Formula	Space group	Theory	Result
AlMo3Nb3Ta	No. 146	r2SCAN	cell volume (hexagonal axes) 403.4 Å³; number of atoms in the cell 24
BNi6Si2	No. 189	SevenNet-l3i5 (machine-learned potential)	cell volume (Z = 1) 92.41 Å³; volume per atom 10.27 Å³